DFT results

At the DFT-r2SCAN level, La6Mg2FeCo [R3m] shows a reflection dip wavelength λ_dip of 460 nm and a reflectance at the dip of 47 %.

At the DFT-r2SCAN level, Ba2AgAu3Sn4 [P-4m2] shows a reflection dip wavelength λ_dip of 560 nm and a reflectance at the dip of 44 %.

According to r²SCAN+rVV10, BaPtAuSb2 [P2_1/m] has a reflection dip wavelength λ_dip of 580 nm and a reflectance at the dip of 41 %.

According to DFT-r2SCAN, BaMg2AgZn [I4mm] has a reflection dip wavelength λ_dip of 620 nm and a reflectance at the dip of 63 %.